Task: estimate the PBEsol result for Hf3Cu in Pm-3m.
Answer: unit cell volume (4 atoms) 74.46 Å³ and volume per atom 18.61 Å³

Q: What does r2SCAN give for MnCo2 in #164?
A: The unit cell volume (3 atoms) is 35.52 Å³ and the volume per atom is 11.84 Å³.

Q: What does r2SCAN give for VTi2SiC4 in #156?
A: The unit cell volume (Z = 1) is 95.66 Å³.

Q: What does r2SCAN+rVV10 give for Pt2Bi3 in #194?
A: The unit cell volume (10 atoms) is 246.1 Å³.